First-principles data

compound; space group; case; method; result
S3 Sr2 Y1; P-3m1, No. 164; -; r²SCAN; D(EF) 0.23 per eV per atom
RaFe2Se4; I4/m; at 600 K; r2SCAN+rVV10; "lattice contribution to the thermal conductivity parallel to a 0.41 W/mK; lattice thermal conductivity along the b axis 0.41 W/mK; κL along c 1.2 W/mK"
Al1 F6 Mn1 Tl1; Imma, No. 74; -; r2SCAN+U; "maximum integrated spin magnetization within an atomic sphere 4.24 μB; avg. spin splitting (VBM − 1 eV to VBM) 0.004 eV; splitting between spin-up and spin-down bands averaged over the bottom 1 eV of empty states 0.015 eV; energy of the lowest competing magnetic order relative to the lowest altermagnetic order 0.0 meV per magnetic atom"
Cr1 In2 Mg1 Rh4; P4/mmm, No. 123; -; r²SCAN; "elastic modulus c11 284 GPa; elastic modulus c12 77.7 GPa; elastic modulus c13 136 GPa; elastic modulus c33 227 GPa; elastic modulus c44 103 GPa; elastic modulus c66 53.5 GPa"